DFT results

Mn6SSe2Te3 (Pm), on the lattice of Mg6SSe2Te3 by MACE-MPA-0 (machine-learned potential) => softest optical mode frequency at q = 0 (negative if unstable) 37.86 cm-1
ordered AlP0.5As0.5 (Pmn21, #31) by GFN1-xTB (tight binding) => softest optical mode frequency at q = 0 (negative if unstable) 49.58 cm-1
Y2Ti2GeSi (P4mm, #99) by PET-OMat-S (machine-learned potential) => softest optical mode frequency at q = 0 (negative if unstable) 114.0 cm-1
Sc4Ir3 (R-3m, #166) by DFT-PBEsol => softest optical mode frequency at q = 0 (negative if unstable) 85.89 cm-1, phonon-limited in-plane resistivity ρab at 300 K 22.27 micro-ohm cm, phonon-induced electrical resistivity in the c direction at 300 K 20.09 micro-ohm cm, electron-phonon coupling strength λ 0.259, electronic mean free path at T = 300 K 7.873 nm